crystal & space group & case & functional & remark & result & experiment \\
\hline
Sr-Pd-Pt-Al compound Sr2PdPtAl4 & Amm2 & - & r2SCAN meta-GGA & - & zz component of the Pd electric-field-gradient tensor in its principal axis system 7.59 ×10²¹ V/m²; Pd-site field-gradient asymmetry parameter 0.01; absolute value of the nuclear quadrupole coupling constant of palladium 121 MHz; highest NQR transition frequency for Pd 36.4 MHz & - \\
C12H12F4O8Zn & P-1 & - & r2SCAN+rVV10 and r2SCAN & - & Fröhlich α (electrons) 4.30; e⁻ polaron binding energy 248 meV; Fröhlich polaron coupling constant for holes 10.7; effective LO phonon energy ħω_LO 55 meV & - \\
Au-Zn compound Au4Zn3 & Im-3m & - & r2SCAN meta-GGA & - & CIELAB lightness L* 95; redness (a*) -3; color parameter b* 6; C* (CIELAB color) 6 & - \\
scandium copper silicide ScCuSi & P-62m & - & r2SCAN + SOC & The undoped crystal's own electrons and holes change the coefficient by 10 μV/K or more up to 10²¹ per cm³ at 300 K, up to 10²¹ at 600 K and up to 10²¹ at 900 K, and the second set's often at heavier doping and lower temperature too. Those values, of which some even have their sign reversed, hang on the overlap, and on giving electrons and holes the same relaxation time. r2SCAN can close a real gap. HSE06 gives these bands no gap & undoped a-axis Seebeck coefficient at 300 K -7 μV K⁻¹; undoped a-axis Seebeck coefficient at 600 K -8 μV K⁻¹; undoped a-axis Seebeck coefficient at 900 K 0 μV K⁻¹; thermoelectric power of the undoped crystal parallel to the c axis at 300 K -9 μV K⁻¹; thermoelectric power of the undoped crystal parallel to the c axis at 600 K -13 μV K⁻¹; thermoelectric power of the undoped crystal parallel to the c axis at 900 K -8 μV K⁻¹ & - \\
Cu-Al compound Cu7Al & Fm-3m & - & r2SCAN meta-GGA & - & imaginary part of the interband dielectric function at 0.5 eV 86; imaginary part of the interband dielectric function at 0.75 eV 31; imaginary part of the interband dielectric function at 1 eV 12; imaginary part of the interband dielectric function at 1.25 eV 7.4; imaginary part of the interband dielectric function at 1.5 eV 5.3; imaginary part of the interband dielectric function at 2 eV 6.0 & - \\
As4Be2SiSn & I-4 & (110)-oriented surface, top layer BeSnAs2, then As, from the bulk band edges & r2SCAN meta-GGA & - & surface EA 4.14 eV & - \\
Bi2CuMnO6 & C2/m & - & r2SCAN+U & - & occupation n_6s per Bi atom 1.8; barycentre of the filled part of the Bi 6s band referenced to the valence band edge E_v -8.51 eV; occupation n_6p per Bi atom 1.3; barycentre of the filled part of the Bi 6p band referenced to the valence band edge E_v -4.02 eV; occupation n_3d per Cu atom 9.2; barycentre of the filled part of the Cu 3d band referenced to the valence band edge E_v -4.06 eV & - \\
strontium cobalt rhodium phosphide SrCoRhP2 & I-4m2 & - & r2SCAN meta-GGA & - & absolute value of the nuclear quadrupole coupling constant of cobalt 1.74 MHz; highest NQR transition frequency for Co 0.372 MHz; zz component of the Rh electric-field-gradient tensor in its principal axis system 1.67 ×10²¹ V/m²; Rh-site field-gradient asymmetry parameter 0.07; zz component of the P electric-field-gradient tensor in its principal axis system -0.14 ×10²¹ V/m²; P-site field-gradient asymmetry parameter 0.62 & - \\
B19 IrW & - & - & vdW-DF3-opt1 & - & electronic DOS in a window of about ±0.2 eV centered on the Fermi energy 0.629 states/eV per atom; avg. Fermi velocity v_F 5.859 10⁵ m/s & - \\
CeRb3Sb2Te6 & C2/m & 121Sb Mössbauer spectrum & r2SCAN+rVV10 & - & δ(Sb) relative to InSb -7.26 mm/s; quadrupolar coupling constant at the Sb nucleus 0.80 mm/s; zz component of the Sb electric-field-gradient tensor in its principal axis system -1.83 ×10²¹ V/m²; Sb-site field-gradient asymmetry parameter 0.02 & - \\
BSe3Sn & P1 & 600 K & r2SCAN+rVV10 & - & phonon frequency at which cumulative κ_lat reaches 50% of the total 23 cm-1; phonon frequency at which cumulative κ_lat reaches 90% of the total 113 cm-1 & - \\
triclinic HfZrO4(001) [baddeleyite (001)] grown on WO3(001) & - & - & r2SCAN+rVV10 & - & work of interfacial separation 1.52 J m⁻²; shortest distance across the interface 1.88 Å & - \\
samarium ruthenium germanide SmRuGe & Pnma & - & r2SCAN meta-GGA & - & average interband contribution to Im(ε) in the 800–2500 nm range 28 & - \\
calcium cadmium selenide Ca4CdSe5 & R-3m & - & r2SCAN+rVV10 & - & formation energy -1.99 eV/atom & - \\
weberite O7Sb2Sr2 & - & - & HSEsol & - & computed bandgap energy 3.53 eV & band gap 4.0 eV (weberite) \\
barium bismuth oxide BaBi2O4 & R-3m & - & r2SCAN+D3(BJ) & - & average electron effective mass 1.86 m0 & - \\
lanthanum zirconium oxide La2Zr2O7 & C2/m & 600 K & r2SCAN meta-GGA & - & frequency at 50% cumulative lattice thermal conductivity for 100 nm grains 54 cm-1; frequency at 90% cumulative lattice thermal conductivity for 100 nm grains 299 cm-1 & - \\
interface between Ti3Bi and a-ZrO2 & - & - & r2SCAN with HSE06 band edges & a learned potential made the glass; doubtful & Φ_Bp 4.169 eV & - \\
C2FeMgO6 & P-1 & 600 K & r2SCAN+U & - & κ_L 4.7 W/(m K); isotope-pure lattice thermal conductivity (LTC) 4.8 W/(m K); phonon thermal conductivity for a grain size of 100 nm 4.2 W/(m K); lattice thermal diffusivity 1.3 mm²/s; C_V per unit volume 3.57 MJ/(m³ K); heat-capacity-weighted anharmonic linewidth (% of frequency) 3.0 & - \\
rubidium manganese uranium sulfide Rb2MnU2S6 & C2/m & - & HSE06 hybrid DFT & - & computed bandgap energy 2.07 eV & - \\
Cl6KMgSb & P312 & - & DFT (PBEsol) & - & static relative permittivity 8.8 & - \\
Re-Pt compound RePt2 & Cmcm & - & r2SCAN meta-GGA & - & lowest Γ-point phonon frequency excluding acoustic modes (imaginary reported as negative) 96.87 cm-1 & - \\
potassium copper phosphide K2CuP & Cmcm & - & r2SCAN + SOC & The undoped crystal's own electrons and holes change the coefficient by 10 μV/K or more up to 10¹⁸ per cm³ at 900 K, and the second set's often at heavier doping and lower temperature too. Those values hang on the gap, and on giving electrons and holes the same relaxation time. r2SCAN usually makes a gap too narrow. HSE06 gives these bands a gap of 1.88 eV & Seebeck coefficient at zero doping and 900 K with 1/τ(E) ∝ DOS(E) -736 μV K⁻¹ & - \\
amorphous W56N39Mo5 & - & - & r2SCAN meta-GGA & a learned potential made the glass & vibrational specific heat (harmonic, T = 500 K) 0.202 kJ/(kg K); vibrational specific heat (harmonic, T = 600 K) 0.207 kJ/(kg K) & - \\
CuGa2Ir2NiTi2 & P-4m2 & - & r2SCAN meta-GGA & - & bulk resistivity times mean free path along the axis where the product is largest 26.9 ×10⁻¹⁶ Ω m² & - \\
lithium niobium oxide Li2Nb4O11 & C2/m & electrons & HSE06 + SOC & - & S (300 K, doping 1e+18 cm⁻³) -602 μV K⁻¹; S (300 K, doping 1e+19 cm⁻³) -404 μV K⁻¹; S (300 K, doping 1e+20 cm⁻³) -206 μV K⁻¹; S (300 K, doping 1e+21 cm⁻³) -42 μV K⁻¹ & - \\
praseodymium iron germanide PrFeGe3 & I4mm & neutral Ge vacancy, 2a position, fractional coordinates 0, 0, 0.56, germanium-rich environment & r2SCAN meta-GGA & - & formation energy before relaxation 1.46 eV; net magnetic moment change without the 4f contribution 1.5 μ_B & - \\
GeO14Ti3Y4 & R-3m & Y vacancy, crystallographic site 3a located at 0, 0, 0 & r2SCAN with HSE06 band edges & - & transition level (3+/1+) above E_v 0.65 eV; transition level (3+/1+) below E_c 3.84 eV; donor level (1+/0) above E_v 0.80 eV; donor level (1+/0) below E_c 3.69 eV & - \\
R-Nb2O5 & C2/m & -1% uniaxial strain along [001] & HSE06 hybrid DFT & - & lowest Γ-point phonon frequency excluding acoustic modes (imaginary reported as negative) 127.4 cm-1 & - \\
magnesium vanadium oxide MgVO2 & Fd-3m & - & r2SCAN+U & - & largest atom-resolved magnetic moment 2.19 μ_B; magnetisation μ_0M 0.00 T; E(lowest non-FM order) − E(FM) -241 meV per magnetic atom & - \\
palladium niobium sulfide PdNb2S6 & C2/m & neutral H interstitial defect, calculated in a cell of 27 atoms & rVV10 & - & electronic DOS in a window of about ±0.4 eV centered on the Fermi energy 0.195 states/eV per atom & - \\
YNi5Al & Pnma & - & r2SCAN meta-GGA & - & average QTAIM atomic volume of Y 13.5 Å³; average QTAIM atomic volume of Ni 14.1 Å³; average QTAIM atomic volume of Al 8.2 Å³ & - \\